compound  space group  case  method  result
PbHBrF2  P21/m  -  r²SCAN shifted to the HSE06 gap  lowest photon energy with direct absorption coefficient α$_{dir}$ ≥ 1 μm⁻¹ 4.70 eV; calculated offset of the absorption onset above the band gap 0.43 eV; lowest photon energy with direct absorption coefficient α$_{dir}$ ≥ 10 μm⁻¹ 4.78 eV; coefficient of direct absorption for 589 nm light 0.00 per μm; maximum theoretical PV efficiency for a 0.5-micrometer-thick absorber (direct absorption only) 0.0 %
BaLaNpO6  P-31c  -  r2SCAN meta-GGA  barium 5p occupation number per atom 5.9; occupied Ba 5p band center relative to the valence band maximum -10.48 eV; lanthanum 5d occupation number per atom 1.1; occupied La 5d band center relative to the valence band maximum -2.20 eV; lanthanum 4f occupation number per atom 0.2; occupied La 4f band center relative to the valence band maximum -1.21 eV
monoclinic Si$_{2}$TeSe$_{3}$  Cm  -  r²SCAN+rVV10  E$_{hull}$ 31 meV atom⁻¹; cohesive energy per atom 3.74 eV per atom; density ρ 3.88 g/cm³; formation energy with SOC -0.365 eV per atom
tetragonal KBa$_{4}$Sb$_{3}$O  I4/mcm  n-type conduction  HSE06+SOC  peak thermoelectric power factor per relaxation time at 300 K 46 ×10¹⁰ W/(m K² s); peak thermoelectric power factor per relaxation time at 600 K 63 ×10¹⁰ W/(m K² s); peak thermoelectric power factor per relaxation time at 900 K 71 ×10¹⁰ W/(m K² s)
monoclinic Ba$_{4}$AsPBr$_{2}$  P2/m  -  r²SCAN+rVV10 shifted to the HSE06 gap  calculated offset of the absorption onset above the band gap 0.05 eV; lowest photon energy with direct absorption coefficient α$_{dir}$ ≥ 10 μm⁻¹ 2.49 eV; coefficient of direct absorption for 589 nm light 6.5 per μm; maximum theoretical PV efficiency for a 0.5-micrometer-thick absorber (direct absorption only) 26.1 %
Y2Co17  R-3m  (01-12) surface, ending in YCo over 2 Co  r2SCAN meta-GGA  vacuum work function 3.9 eV
orthorhombic BaSrMgSbP  Cmc2$_{1}$  -  r²SCAN+rVV10  P a-axis RMS displacement at 298 K 0.089 Å; root-mean-square displacement of phosphorus atoms along b at 298 K 0.105 Å; rms displacement of P along c at 298 K 0.113 Å
rhombohedral CuGePSe  R3m  -  r²SCAN-L  density of states within about 0.2 eV of the Fermi energy 0.151 states/eV per atom; average band velocity magnitude at E$_{F}$ 3.733 10⁵ m/s